Crystal  Symmetry  Method  Remark  Mixing energy relative to HfZrS3Se and TiZrS3Se in the Pm structure [meV/atom]
ordered Hf0.25Ti0.25Zr0.5S1.5Se0.5  Cm, No. 8  optPBE-vdW  doubtful: the cell and its end members may not have kept one structure  3.755